Computed values

## Hf4ZrC4 in I4/m
DFT-r2SCAN results
net magnetic moment: 0.00 μB per formula unit

## Sn3O2 in P21/c
r2SCAN+rVV10 results
magnetic moment per formula unit: 0.00 μB

## CoNi4B2Si in I4/mcm
DFT-PBE results
net moment: 0.00 μB per formula unit

## gadolinite (Y2Be2FeSi2O10)
r2SCAN+U results
total magnetic moment: 0.00 μB/formula unit

## Mn2Pd3 in I4/mmm
DFT-r2SCAN results
magnetic moment: 0.00 μB/formula unit

## UBiTe in P4/nmm
DFT-r2SCAN results
total magnetic moment per formula unit: 2.83 μB

## Sr4NiRe2O12 in R-3m
DFT-r2SCAN results
remark: the magnetic order is undecided
magnetic moment: 0.00 μB per formula unit

## Sc2Pt2In in P42/mnm
DFT-PBEsol results
magnetic moment: 0.00 μB per formula unit

## K7Te8 in P2/m
DFT-r2SCAN results
magnetic moment per formula unit: 0.00 μB

## rock-salt nickel oxide
r2SCANh results
magnetic moment per formula unit: 0.00 μB

## Cs3Cl2 in R-3m
rev-vdW-DF2 results
total magnetic moment: 0.00 μB/formula unit

## Cr2MoRh9 in P-3m1
DFT-r2SCAN results
remark: another spin order may be lower
magnetic moment per formula unit: 3.70 μB

## Sc3O4 in P2/c
DFT-r2SCAN results
magnetic moment: 0.00 μB per formula unit

## La2AgIn3 in Cm
DFT-r2SCAN results
total magnetic moment: 0.40 μB per formula unit

## BiTeI in Pnma
vdW-DF3-opt2 results
net magnetic moment per formula unit: 0.00 μB

## octasulfur monoxide in P21
r2SCAN+D4 results
magnetic moment: 0.00 μB per formula unit

## Li3Ce3NpS8 in R-3m
DFT-r2SCAN results
total magnetic moment: 6.0 μB/formula unit

## antiperovskite La3SnN
DFT-r2SCAN results
magnetic moment: 0.00 μB per formula unit

## β′-MgAg
DFT-PBE results
net magnetic moment per formula unit: 0.00 μB

## sodium antimonide in P63/mmc
HSE06+D3 results
magnetic moment per formula unit: 0.00 μB

## Sc3As2Te in P-3m1
r2SCAN+rVV10 results
net magnetic moment: 0.00 μB per formula unit

## TlSnNb2S4 in P-3m1
DFT-PBEsol results
total spin moment per formula unit: 0.00 μB

## spinel nickel cobalt sulfide
DFT-r2SCAN results
net moment per formula unit: 0.00 μB

## RuCo4Ni5 in P3m1
AM05 results
remark: another spin order may be lower
magnetic moment: 8.96 μB/formula unit